Calculated properties

With HSE, we obtain for the Al 2p3/2 photoelectron line of hibonite (Al₁₂CaO₁₉) an E_B referred to the valence-band maximum (VBM) of 71.61 eV.
With r²SCAN, we obtain for the Se 3d core level of Sb2TeSe2 (R3m) (reference: 2H-NbSe2, in space group 194) an E_B referred to the valence-band maximum (VBM) of 53.52 eV, a binding energy shift ΔE_B of 0.42 eV, an initial-state contribution to the binding energy shift of 0.53 eV and a core-hole screening contribution to the binding energy shift of -0.10 eV.
Calculations on the Cu 2p photoelectron line of Cu₂O (Cmcm) (reference: copper, in space group 225) with r²SCAN yield an E_B referred to the valence-band maximum (VBM) of 932.73 eV, a binding energy shift ΔE_B of 0.03 eV, an initial-state contribution to the binding energy shift of -0.75 eV and a core-hole screening contribution to the binding energy shift of 0.78 eV.
Calculations on the Si 2p photoelectron line of MgBa₂Si₂O₇ (P4̄2₁m) (reference: silicon, in space group 227) with r²SCAN yield an E_B referred to the valence-band maximum (VBM) of 99.02 eV, a binding energy shift ΔE_B of 0.23 eV, an initial-state contribution to the binding energy shift of -2.07 eV and a core-hole screening contribution to the binding energy shift of 2.30 eV.
Calculations on the Mn 2p3/2 photoelectron line of V₂MnBaK₂O₈ (P3̄m1) with HSE yield an E_B referred to the valence-band maximum (VBM) of 637.67 eV.
Calculations on the S 2p3/2 photoelectron line of bismuthinite (Bi₂S₃) with HSE yield an E_B referred to the valence-band maximum (VBM) of 159.65 eV.
With r²SCAN, we obtain for the N 1s core level of BN (Fmm2) (reference: TiN, in space group 225) an E_B referred to the valence-band maximum (VBM) of 396.57 eV, a binding energy shift ΔE_B of -0.60 eV, an initial-state contribution to the binding energy shift of -2.82 eV and a core-hole screening contribution to the binding energy shift of 2.22 eV.
With HSE, we obtain for the Al 2p3/2 photoelectron line of WAl₂O₆ (P4₂/mnm) an E_B referred to the valence-band maximum (VBM) of 71.49 eV.
With HSE, we obtain for the Se 3d5/2 core level of SiSe2 (P21/c) an E_B referred to the valence-band maximum (VBM) of 52.64 eV.
Calculations on the Si 2p3/2 photoelectron line of chalcopyrite-type ZnSiP₂ with HSE yield an E_B referred to the valence-band maximum (VBM) of 99.70 eV.
Calculations on the W 4f core level of W7MoSe16 (P-6m2) (reference: tungsten, in space group 229) with r²SCAN yield an E_B referred to the valence-band maximum (VBM) of 31.83 eV, a binding energy shift ΔE_B of 0.43 eV, an initial-state contribution to the binding energy shift of 0.35 eV and a core-hole screening contribution to the binding energy shift of 0.08 eV.
With r²SCAN, we obtain for the Zn 2p photoelectron line of 4H-ZnS (reference: zinc, in space group 194) an E_B referred to the valence-band maximum (VBM) of 1020.97 eV, a binding energy shift ΔE_B of -0.83 eV, an initial-state contribution to the binding energy shift of -2.08 eV and a core-hole screening contribution to the binding energy shift of 1.26 eV.
With r²SCAN, we obtain for the Bi 4f core level of BiFeO3 (R3m) (reference: bismuth, in space group 166) an E_B referred to the valence-band maximum (VBM) of 157.63 eV, a binding energy shift ΔE_B of 0.63 eV, an initial-state contribution to the binding energy shift of -0.45 eV and a core-hole screening contribution to the binding energy shift of 1.08 eV.
Calculations on the P 2p3/2 core level of AlPS4 (P-42c) with HSE yield an E_B referred to the valence-band maximum (VBM) of 130.92 eV.
Calculations on the O 1s photoelectron line of Ru₂AuO₃F₆ (Cm) with HSE yield an E_B referred to the valence-band maximum (VBM) of 527.14 eV.
Calculations on the O 1s photoelectron line of Te₄O₉ (R3̄) with HSE yield an E_B referred to the valence-band maximum (VBM) of 527.36 eV.
With r²SCAN, we obtain for the In 3d photoelectron line of chalcopyrite AlInAs₂ (reference: indium, in space group 139) an E_B referred to the valence-band maximum (VBM) of 443.82 eV, a binding energy shift ΔE_B of -0.08 eV, an initial-state contribution to the binding energy shift of -0.67 eV and a core-hole screening contribution to the binding energy shift of 0.59 eV.
With r²SCAN, we obtain for the O 1s photoelectron line of Nb₂BaO₆ (Pbam) (reference: IrO2, in space group 136) an E_B referred to the valence-band maximum (VBM) of 527.90 eV, a binding energy shift ΔE_B of -2.10 eV, an initial-state contribution to the binding energy shift of -3.30 eV and a core-hole screening contribution to the binding energy shift of 1.21 eV.
With HSE, we obtain for the Al 2p3/2 core level of AgMg2AlSe4 (I-42m) an E_B referred to the valence-band maximum (VBM) of 72.86 eV.
Calculations on the In 3d photoelectron line of InSbS₃ (Pnma) (reference: indium, in space group 139) with r²SCAN yield an E_B referred to the valence-band maximum (VBM) of 443.49 eV, a binding energy shift ΔE_B of -0.41 eV, an initial-state contribution to the binding energy shift of -1.24 eV and a core-hole screening contribution to the binding energy shift of 0.83 eV.
With r²SCAN, we obtain for the Si 2p photoelectron line of Ca₃SiO (Imma) (reference: silicon, in space group 227) an E_B referred to the valence-band maximum (VBM) of 97.88 eV, a binding energy shift ΔE_B of -0.91 eV, an initial-state contribution to the binding energy shift of -0.69 eV and a core-hole screening contribution to the binding energy shift of -0.22 eV.
With HSE, we obtain for the S 2p3/2 photoelectron line of YPS₄ (I4₁/acd) an E_B referred to the valence-band maximum (VBM) of 160.32 eV.
With r²SCAN, we obtain for the Mg 2p photoelectron line of In₂Mg₂Se₅ (P3̄m1) (reference: magnesium, in space group 194) an E_B referred to the valence-band maximum (VBM) of 49.79 eV, a binding energy shift ΔE_B of 0.29 eV, an initial-state contribution to the binding energy shift of -0.94 eV and a core-hole screening contribution to the binding energy shift of 1.23 eV.